Re2Al3Ge (P4mm) was studied in DFT (PBEsol), where its logarithmic average phonon frequency ω_log equals 16.9 meV, its clean-limit London penetration depth equals 81 nm, its clean-limit coherence length equals 16 nm, its spread of SC gap Δ(k) over the FS equals 86 % and its λ⟨ω²⟩ equals 453 meV².

Within DFT (PBEsol), Ni4PdGaAs (P4/mmm) is found to have a logarithmic average phonon frequency ω_log of 14.2 meV and a λ⟨ω²⟩ of 28 meV².

Within DFT (PBEsol), Pd2GaSi (Fm-3m) is found to have a logarithmic average phonon frequency ω_log of 9.5 meV, a clean-limit London penetration depth of 38 nm, a clean-limit coherence length of 166 nm, a spread of SC gap Δ(k) over the FS of 52 % and a λ⟨ω²⟩ of 142 meV².

1T-palladium diselenide was studied in DFT (PBEsol), where its logarithmic average phonon frequency ω_log equals 14.0 meV, its clean-limit London penetration depth equals 44 nm, its clean-limit coherence length equals 2031 nm and its λ⟨ω²⟩ equals 117 meV².

Within DFT (PBEsol), AcAgBi2 (P4/nmm) is found to have a logarithmic average phonon frequency ω_log of 6.1 meV, a clean-limit London penetration depth of 52 nm, a clean-limit coherence length of 2022 nm and a λ⟨ω²⟩ of 32 meV².

Within DFT (PBEsol), LaTcSi (P4/nmm) is found to have a logarithmic average phonon frequency ω_log of 10.5 meV, a clean-limit London penetration depth of 86 nm, a clean-limit coherence length of 531 nm and a λ⟨ω²⟩ of 125 meV².

YAu2Cd (Fm-3m) was studied in DFT (PBEsol), where its logarithmic average phonon frequency ω_log equals 4.4 meV, its clean-limit London penetration depth equals 41 nm, its clean-limit coherence length equals 315 nm, its spread of SC gap Δ(k) over the FS equals 28 % and its λ⟨ω²⟩ equals 50 meV².

Within DFT (PBEsol), RaIrSb (P213) is found to have a logarithmic average phonon frequency ω_log of 9.2 meV and a λ⟨ω²⟩ of 29 meV².

Within DFT (PBEsol), ScZrPS (P4/mmm) is found to have a logarithmic average phonon frequency ω_log of 18.0 meV, a clean-limit London penetration depth of 40 nm, a clean-limit coherence length of 141 nm, a spread of SC gap Δ(k) over the FS of 57 % and a λ⟨ω²⟩ of 322 meV².

Zr2NbH2 (I4/mmm) was studied in DFT (PBEsol), where its logarithmic average phonon frequency ω_log equals 15.6 meV, its clean-limit London penetration depth equals 51 nm, its clean-limit coherence length equals 48 nm, its spread of SC gap Δ(k) over the FS equals 31 % and its λ⟨ω²⟩ equals 1206 meV².

ScMgZr (P4mm) was studied in DFT (PBEsol), where its logarithmic average phonon frequency ω_log equals 14.7 meV, its clean-limit London penetration depth equals 79 nm, its clean-limit coherence length equals 263 nm, its spread of SC gap Δ(k) over the FS equals 150 % and its λ⟨ω²⟩ equals 142 meV².

Tc2Al (I4/mmm) was studied in DFT (PBEsol), where its logarithmic average phonon frequency ω_log equals 22.7 meV and its λ⟨ω²⟩ equals 233 meV².